First-principles data

Calculations on the (110) face of Rh2FeIn in Fm-3m with r²SCAN yield a workfunction of 4.57 eV.